DFT results

According to GGA-PBE, In4SeS3 in Pm (remark: doubtful: it relaxed to a cell whose proportions differ from the given one's by over 8%) has a volume of the unit cell of 214.4 Å³ and a number of atoms in the cell of 8.

At the r²SCAN+rVV10 level, Na3Pd8Pb5 in Pm-3m shows a volume of the unit cell (Z = 1) of 296.6 Å³.

At the r²SCAN+D3(BJ) level, 4H-SnS2 in #186 shows a volume of the unit cell of 137.8 Å³ and a number of formula units Z of 2.

At the LAK level, hexagonal InSb in #187 shows a volume of the unit cell (Z = 1) of 58.65 Å³.

According to DFT-LDA, SiGe in P-3m1 has a volume of the unit cell of 247.0 Å³ and a number of formula units Z of 6.

According to r2SCAN meta-GGA, tetragonal Ag2InAlSe4 in #82 has a volume of the unit cell (16 atoms) of 421.0 Å³ and a volume per atom of 26.31 Å³.

At the r2SCAN meta-GGA level, hexagonal TmIrSn in #189 shows a volume of the unit cell (Z = 3) of 183.8 Å³.

At the r²SCAN+U level, hexagonal PbCd2Ni6Te3O18 in #176 shows a volume of the unit cell (Z = 2) of 681.0 Å³.

According to r²SCAN+D3, Br in R-3m has a volume of the unit cell (hexagonal axes) of 81.63 Å³ and a number of atoms in the cell of 3.

According to r²SCAN+D3(BJ), Nb2Pt3S6Se4 in P3m1 has a volume of the unit cell of 303.5 Å³, a number of atoms in the cell of 15 and a volume per atom of 20.23 Å³.

At the r2SCAN meta-GGA level, cubic Co8N in #225 shows a volume of the unit cell (Z = 4) of 368.6 Å³.

According to DFT-LDA, tetragonal AgGaTe2 in #122 has a volume of the unit cell of 463.4 Å³ and a number of atoms in the cell of 16.

At the DFT-LDA level, A15 Ti3Ir shows a volume of the unit cell of 118.3 Å³ and a number of formula units Z of 2.

According to GGA-PBEsol, PbGe11 in P3m1 has a volume of the unit cell of 289.7 Å³ and a number of atoms in the cell of 12.

At the r²SCAN+rVV10 level, hexagonal Ti3Ir2NiAl3 in #189 shows a volume of the unit cell of 131.8 Å³ and a number of formula units Z of 1.

At the ωB97X level, rhombohedral BaLaNO in #160 shows a volume of the unit cell (hexagonal axes, Z = 3) of 244.3 Å³ and a volume per atom of 20.36 Å³.

According to r2SCAN meta-GGA, hexagonal ScCuSi in #189 has a volume of the unit cell (9 atoms) of 138.8 Å³.

According to PET-OMat-S+D3(BJ) (machine-learned potential), Te-I has a volume of the unit cell of 98.24 Å³ and a number of atoms in the cell of 3.

At the GGA-PBEsol level, orthorhombic Al2Ga3N3O3 in #25 shows a volume of the unit cell of 131.2 Å³ and a number of atoms in the cell of 11.

At the r2SCAN meta-GGA level, tetragonal BaCrO3 in #127 shows a volume of the unit cell (10 atoms) of 120.6 Å³ and a volume per atom of 12.06 Å³.

According to WC, monoclinic Zr2TiSnTe8 in #10 has a volume of the unit cell (Z = 1) of 355.1 Å³.

At the r2SCAN meta-GGA level, monoclinic LiCd3PS6 in #9 shows a volume of the unit cell of 996.6 Å³, a number of atoms in the cell of 44 and a volume per atom of 22.65 Å³.

At the r²SCAN+rVV10 level, triclinic Au2ReCl8 in #2 shows a volume of the unit cell (Z = 1) of 265.9 Å³ and a volume per atom of 24.17 Å³.

At the RPBE level, orthorhombic SrTiO3 in #74 shows a volume of the unit cell (Z = 4) of 249.3 Å³ and a volume per atom of 12.47 Å³.

At the r2SCAN meta-GGA level, tetragonal ScN in #136 shows a volume of the unit cell of 118.5 Å³ and a number of atoms in the cell of 8.

At the HSE06 hybrid DFT level, NbMoSi4 in P4/mmm shows a volume of the unit cell of 83.14 Å³ and a number of atoms in the cell of 6.

According to MACE-MPA-0+D3(BJ) (machine-learned potential), CeNI in P4/nmm has a volume of the unit cell (6 atoms) of 144.8 Å³.

At the PBE+D3(BJ) level, hexagonal BiVTe4 in #187 shows a volume of the unit cell (Z = 1) of 162.8 Å³.

At the DFT-LDA level, orthorhombic Co3Cu2 in #71 shows a volume of the unit cell of 103.6 Å³, a number of formula units Z of 2 and a volume per atom of 10.36 Å³.

At the GGA-PBE level, orthorhombic VFeP in #62 shows a volume of the unit cell (12 atoms) of 137.3 Å³ and a volume per atom of 11.44 Å³.

According to r²SCAN+rVV10, triclinic W2MoO2Br11 in #1 has a volume of the unit cell (Z = 2) of 920.3 Å³.

At the r²SCAN+rVV10 level, AgScSe2 in P3m1 shows a volume of the unit cell of 93.88 Å³ and a number of atoms in the cell of 4.